DFT results

At the PBEsol level, HfNb3GaC3 (space group P3m1) shows a unit cell volume of 103.0 Å³ and a number of atoms in the cell of 8. At the rev-vdW-DF2 level, NbSn2PtTe7Se (space group Pm) shows a cell volume V of 346.8 Å³, a number of formula units Z of 1 and a volume per atom of 28.90 Å³. At the r²SCAN+rVV10 level, C13H7Cl3O3 (space group P-1) shows a volume of the unit cell (Z = 2) of 591.2 Å³. According to r²SCAN, YAu2Be2 (space group I4/mmm) has a cell volume V (10 atoms) of 166.2 Å³. According to PET-OMat-S (machine-learned potential), LaHfAs2 (space group R-3m) has a cell volume V (hexagonal axes) of 288.1 Å³ and a number of formula units Z of 3. At the PBE level, Ti2O2(BO3) (space group C2/c) shows a cell volume V (32 atoms) of 316.5 Å³ and a volume per atom of 9.890 Å³. At the SevenNet-l3i5 (machine-learned potential) level, SrGaF5 (space group C2/c) shows a cell volume V of 452.8 Å³ and a number of formula units Z of 4. At the GFN1-xTB (tight binding) level, TiRu3O8 (space group C2/m) shows a unit cell volume (Z = 2) of 244.3 Å³.